DFT results

Task: estimate the r²SCAN+rVV10 result for Ba₅In₄Sb₆ (No. 59).
Answer: Ba 5p PDOS per atom integrated over occupied states 6.0, occupied Ba 5p band center relative to the valence band maximum -13.82 eV, In 5s PDOS per atom integrated over occupied states 1.2, occupied In 5s band center relative to the valence band maximum -5.87 eV, In 5p PDOS per atom integrated over occupied states 2.1 and Sb 5s PDOS per atom integrated over occupied states 1.7

Task: estimate the HSE06 result for a randomly mixed alloy of ZnTa₀.₅Sb₁.₅O₆ (No. 136).
Answer: calculated bandgap energy 3.4 eV

Task: estimate the r2SCAN result for Hf₅CN₄ (No. 87).
Answer: enthalpy of formation -1.8 eV/atom

Q: What does r2SCAN give for NdMoO₄Br (No. 2)?
A: The elastic stiffness constant C44 is 8.3 GPa, the elastic stiffness constant C55 is 26.4 GPa, the elastic stiffness constant C66 is 10.5 GPa, the elastic stiffness constant C14 is 4.6 GPa, the elastic stiffness constant C15 is 4.1 GPa and the elastic stiffness constant C16 is -7.4 GPa.

Q: What does HSE06 give for CdZnPb₂Sb₄ (No. 82)?
A: The calculated bandgap energy is 0.0 eV.

Task: estimate the r2SCAN result for Ta₄GeC₂N (No. 187).
Answer: avg. Bader charge (Ta) 1.70 e, avg. Bader charge (Ge) -0.97 e, avg. Bader charge (C) -2.06 e and avg. Bader charge (N) -1.73 e

Q: What does r²SCAN+rVV10 give for K₂CaMgSb₂ (No. 115)?
A: The F_vib including zero-point energy at 50 K is 22 meV atom⁻¹, the F_vib including zero-point energy at 100 K is 16 meV atom⁻¹, the F_vib including zero-point energy at 200 K is -10 meV atom⁻¹, the F_vib including zero-point energy at 298 K is -47 meV atom⁻¹, the F_vib including zero-point energy at 600 K is -205 meV atom⁻¹ and the F_vib including zero-point energy at 1000 K is -474 meV atom⁻¹.

Task: estimate the r2SCAN result for Ti2W2Mn (I4/mmm) (remark: metallic, and in good metals electrons carry most of the heat).
Answer: bulk modulus divided by modulus of rigidity 2.04, longitudinal sound velocity vL 4.78 km s⁻¹, speed of sound (transverse waves) 2.60 km s⁻¹, Debye sound velocity vD 2.90 km s⁻¹, Debye temperature 346 K and minimum phonon thermal conductivity 0.89 W/(m·K)

Q: What does r2SCAN give for Pd₃CrSe₄ (No. 215) (remark: With all its spins parallel, the crystal lies 0.45 meV per spin above this order in r2SCAN, which is far less than in the model. So its spins don't follow the model, and none of these values can be relied on)?
A: The average local spin moment of chromium inside atom-centered spheres is 0.64 μB.

Q: What does r2SCAN give for lanthanum oxyorthosilicate (No. 15)?
A: The frequency of the highest polar LO mode is 1000 cm⁻¹.

Q: What does r²SCAN, harmonic give for HgGaSbTe (No. 160) (element: Hg)?
A: The lowest Γ-point optical phonon frequency (r2SCAN, negative if imaginary) is 26 cm⁻¹, the highest q = 0 phonon frequency from the analytic part of the r2SCAN dynamical matrix is 207 cm⁻¹, the ω_min at cell-doubling q-points (r2SCAN, negative if imaginary) is 15 cm⁻¹, the wavenumber of the largest imaginary mode at the r²SCAN level (written as negative, 0 if absent) is 0 cm⁻¹, the highest phonon frequency calculated with r2SCAN is 210 cm⁻¹ and the mean vibrational frequency from the r²SCAN functional is 112 cm⁻¹.

Q: What does r²SCAN+rVV10 give for Tl3Sr2USe6 (C2/m)?
A: The electron effective mass mn* (density of states) is 7.9 m_e, the effective density of states at the conduction band edge at 300 K is 5.6e+20 cm^-3, the energy separation to the next conduction band of the same spin is 0.01 eV, the hole mass is 0.96 m_e, the density-of-states mass md* for holes is 1.0 m_e and the NV (300 K) is 2.6e+19 cm^-3.

Q: What does r²SCAN+rVV10 give for CaLaPTe (No. 160) (remark: without LO-TO splitting)?
A: The maximum zone-center phonon frequency (no LO-TO splitting) is 239 cm⁻¹.

Q: What does r²SCAN+rVV10 with HSE06 band edges give for the cubic ZrRu(110)/tetragonal Ga₂AsP(100) [zincblende (110)] interface (remark: this method failed a lab check: a barrier's change between two metals on one substrate)?
A: The Schottky barrier height for electrons is 0.81 eV and the Schottky barrier height for holes is 0.95 eV.

Task: estimate the r2SCAN result for La₄O₄Se₂S (No. 38).
Answer: static k value 24

Q: What does r2SCAN give for Sc₂RhGa₅ (No. 139)?
A: The ρλ figure of merit along the worst transport axis is 14.5 ×10⁻¹⁶ Ω m².

Task: estimate the r2SCAN result for wurtz-stannite AgCd₂GaS₄.
Answer: r.m.s. amplitude of vibration of gallium parallel to the a axis at 298 K 0.108 Å, rms displacement u_rms of Ga along [010] at T = 298 K 0.107 Å, u_rms of Ga along c at 298 K 0.109 Å, r.m.s. amplitude of vibration of sulfur parallel to the a axis at 298 K 0.115 Å, rms displacement u_rms of S along [010] at T = 298 K 0.120 Å and u_rms of S along c at 298 K 0.117 Å

Q: What does r²SCAN+rVV10 give for the (011̄1) surface plane of BaMg₂Sb₂ (No. 164)?
A: The surface energy per unit area is 0.5 J/m^2.

Task: estimate the WC result for Heusler FeCo2Ge (Fm-3m) (-1.2% uniaxial strain along [110]).
Answer: D(E) averaged from about 0.2 eV below to about 0.2 eV above EF 1.158 states/eV per atom, mean carrier speed at the Fermi energy 2.082 10⁵ m/s, spin polarisation of the electronic states near the Fermi level -66.71 % and largest atomic spin magnetic moment 2.796 μB

Task: estimate the HSE06 result for Zn2SeS (R3m).
Answer: electronic part of the relative permittivity (εel) 5.59, refractive index 2.36, birefringence magnitude 0.006, reflectance R (hν < Eg) 0.164 and optical polarizability 12.2 Å³ per formula unit

Task: estimate the r²SCAN+U+rVV10 result for Ni₃(Se₂O₇)(SeO₄)₂ (No. 12).
Answer: max. atomic moment 1.72 μB, μ_0M_s 0.00 T and energy of the lowest non-ferromagnetic order relative to the ferromagnetic state -8 meV per magnetic atom

Task: estimate the r2SCAN result for D88 Zr₅Si₃ (at T = 300 K).
Answer: size of cubic forces relative to harmonic forces in per cent for classical thermal motion 12, four-phonon share of heat-carrying phonon scattering in per cent 2 and percent of lattice heat conduction due to interband phonon tunneling 1

Q: What does r²SCAN+rVV10 with HSE06 band edges give for the tetragonal Na₂HgO₂(001)/orthorhombic MgGeN₂(010) interface?
A: The valence band offset ΔEv (positive if lower in MgGeN₂) is 0.20 eV and the conduction band offset ΔEc (positive if lower in MgGeN₂) is -1.18 eV.

Q: What does r²SCAN+U+rVV10 shifted to the HSE06 gap give for Cs₂KVBr₆ (No. 225)?
A: The refractive index in the long-wavelength limit is 1.78, the electronic part of the relative permittivity (εel) is 3.16, the refractive index at 589 nm is 1.83, the Abbe number is 19, the direct absorption onset at α = 1 μm⁻¹ is 2.89 eV and the calculated E_onset − Eg is 0.07 eV.

Q: What does r²SCAN+SOC give for Bi7Ti4TaO21 (C2)?
A: The hole-band spin splitting is 1 meV, the spin splitting of the conduction band is 0.00 meV and the conduction-band spin-splitting coefficient α is 0.05 eV Å.

Q: What does r2SCAN give for PdPt2Cu (P4/mmm)?
A: The mean atoms-in-molecules (AIM) basin volume for Pd is 13.9 Å^3, the mean atoms-in-molecules (AIM) basin volume for Pt is 16.6 Å^3 and the mean atoms-in-molecules (AIM) basin volume for Cu is 10.0 Å^3.

Q: What does r²SCAN+rVV10 give for SrCuMnTe₃ (No. 63)?
A: The zz component of the Sr electric-field-gradient tensor in its principal axis system is 1.14 ×10²¹ V/m², the EFG asymmetry (Sr) is 0.70, the Sr NQCC (absolute value) is 8.42 MHz, the maximum strontium nuclear quadrupole resonance (NQR) frequency is 1.35 MHz, the zz component of the Cu electric-field-gradient tensor in its principal axis system is 0.33 ×10²¹ V/m² and the EFG asymmetry (Cu) is 0.86.

Q: What does r²SCAN+rVV10 give for Rb2CeNdSe4 (P2/m) (remark: 4f levels left out)?
A: The distance to the convex hull is 0.0 meV atom⁻¹, the mass density is 4.92 g/cm³ and the net magnetic moment excluding Nd 4f moments is 0.00 μB per formula unit.

Q: What does HSE06 give for RbMgTlF₄ (No. 107) (-2.4% biaxial strain parallel to (001))?
A: The calculated bandgap energy is 5.2 eV.

Task: estimate the r²SCAN+rVV10 with HSE06 band edges result for Hᵢ in Hg₃CdS₄ (No. 31) (in the growth regime where the defect forms most readily).
Answer: E_f(q = +1, EF = E_VBM) 0.10 eV and E_f(q = 0, EF = E_VBM) 0.98 eV

Q: What does HSE06+SOC give for electrons as charge carriers in MgPtAu₂O₄ (No. 10)?
A: The absolute Seebeck coefficient S(T = 900 K) at doping level N = 1e+18 cm⁻³ is -180 μV K⁻¹, the absolute Seebeck coefficient S(T = 900 K) at doping level N = 1e+19 cm⁻³ is -474 μV K⁻¹, the absolute Seebeck coefficient S(T = 900 K) at doping level N = 1e+20 cm⁻³ is -299 μV K⁻¹ and the absolute Seebeck coefficient S(T = 900 K) at doping level N = 1e+21 cm⁻³ is -131 μV K⁻¹.

Q: What does r²SCAN+U give for BaBe₂MnCl₈ (No. 148)?
A: The NV (300 K) is 2.8e+20 cm^-3, the energy offset ΔE to the next same-spin valence band is 0.00 eV and the separation of the valence-band edges of the two spin channels is 0.46 eV.